Simulation summary

- TiNi2Sn in Fm-3m: vdW-DF-C09 cell volume V 222.7 Å³, number of atoms in the cell 16, volume per atom 13.92 Å³
- WNi3Zn2 in P4/mmm: PET-OMat-S (machine-learned potential) volume of the unit cell 74.92 Å³, number of formula units Z 1
- Ti2Co3Al in R-3m: AM05 cell volume V (hexagonal axes, Z = 3) 223.2 Å³
- spinel-type potassium tetracyanomercurate: HSE06+D3 conventional cell volume 2062 Å³, number of formula units Z 8